Simulation summary

Ba2WS5 [#107]; r²SCAN+rVV10; constant-volume heat capacity at 50 K 72.8 J/(mol K); constant-volume heat capacity at 100 K 125.6 J/(mol K); constant-volume heat capacity at 200 K 168.8 J/(mol K); constant-volume heat capacity at 298 K 183.2 J/(mol K); constant-volume heat capacity at 600 K 195.2 J/(mol K); constant-volume heat capacity at 1000 K 197.6 J/(mol K)
Sc5Ge2Bi [#140]; r2SCAN; formation energy relative to the convex hull 46 meV atom⁻¹; cohesive energy 4.58 eV per atom; N(EF) 0.69 per eV per atom; bare linear specific-heat coefficient γb 12.96 mJ/(mol K²); ρ 5.53 g/cm^3; formation energy per atom including spin-orbit coupling -0.797 eV per atom
K3TlBr4 [Pm-3m]; r2SCAN; αV/3 (300 K) 34.73 ppm/°C; Gruneisen gamma at 300 K 1.572; Cp at 300 K 206.32 J/(mol K); S_298.15 408.00 J/(mol K)
MgRuAs [#189]; r2SCAN; formation energy relative to the convex hull 81 meV atom⁻¹; cohesive energy 4.06 eV per atom; N(EF) 0.31 per eV per atom; bare linear specific-heat coefficient γb 2.22 mJ/(mol K²); ρ 7.12 g/cm^3
Ba7BiS5 [#63]; r²SCAN+rVV10; formation energy relative to the convex hull 28 meV atom⁻¹; cohesive energy 4.67 eV per atom; N(EF) 0.19 per eV per atom; bare linear specific-heat coefficient γb 5.9 mJ/(mol K²); ρ 4.74 g/cm^3; formation energy per atom including spin-orbit coupling -2.090 eV per atom
Ti10CuSn7 [#162]; r2SCAN; formation energy relative to the convex hull 0.0 meV atom⁻¹; cohesive energy 4.48 eV per atom; N(EF) 0.67 per eV per atom; bare linear specific-heat coefficient γb 28.3 mJ/(mol K²); ρ 6.91 g/cm^3; formation energy per atom including spin-orbit coupling -0.399 eV per atom
BaPt6Ga4 [#187]; r2SCAN; formation energy relative to the convex hull 38 meV atom⁻¹; cohesive energy 5.06 eV per atom; N(EF) 0.47 per eV per atom; bare linear specific-heat coefficient γb 12.2 mJ/(mol K²); ρ 13.97 g/cm^3; formation energy per atom including spin-orbit coupling -0.706 eV per atom
Mn2Pt9In [#123]; r2SCAN; formation energy relative to the convex hull 4 meV atom⁻¹; cohesive energy 5.48 eV per atom; N(EF) 0.78 per eV per atom; bare linear specific-heat coefficient γb 22.1 mJ/(mol K²); ρ 17.84 g/cm^3; formation energy per atom including spin-orbit coupling -0.456 eV per atom
SrGa2Sn3 [#26]; PET-MAD, harmonic, at constant volume, on a structure that the potential relaxed and DFT didn't; constant-volume heat capacity CV at 298 K (MLIP, harmonic approximation) 144.6 J/(mol K)
Ni3PdTe8 [#12]; PBEsol+DMFT; electronic specific-heat coefficient γ 16.10 mJ/(mol K²)
CaCo2SiGe [#107]; PBEsol+DMFT; electronic specific-heat coefficient γ 5.770 mJ/(mol K²)
Rb4Ce3HfSe8 [#166]; r²SCAN+rVV10; formation energy relative to the convex hull 46 meV atom⁻¹; cohesive energy 4.64 eV per atom; N(EF) 0.48 per eV per atom; bare linear specific-heat coefficient γb 18.2 mJ/(mol K²); ρ 5.24 g/cm^3; formation energy per atom including spin-orbit coupling -1.844 eV per atom
Ag5Al2 [#12]; r2SCAN; formation energy relative to the convex hull 29 meV atom⁻¹; cohesive energy 3.11 eV per atom; N(EF) 0.26 per eV per atom; bare linear specific-heat coefficient γb 4.27 mJ/(mol K²); ρ 8.48 g/cm^3
Sr2RhIrO8 [#2]; r2SCAN; constant-volume heat capacity at 50 K 44 J/(mol K); constant-volume heat capacity at 100 K 104 J/(mol K); constant-volume heat capacity at 200 K 186 J/(mol K); constant-volume heat capacity at 298 K 232 J/(mol K); constant-volume heat capacity at 600 K 278 J/(mol K); constant-volume heat capacity at 1000 K 292 J/(mol K)
Sc2TiRh5B2 [#127]; r2SCAN; formation energy relative to the convex hull 0.0 meV atom⁻¹; cohesive energy 6.17 eV per atom; N(EF) 0.21 per eV per atom; bare linear specific-heat coefficient γb 5.1 mJ/(mol K²); ρ 8.36 g/cm^3
ScHfIrCo [#216], (110) plane strained biaxially by +2%; PBEsol+DMFT; electronic specific-heat coefficient γ 15.012 mJ/(mol K²)